DFT results

Pd3 Tl1 [Pm-3m] / DFT (r2SCAN) / cell volume V: 66.24 Å³ / number of formula units Z: 1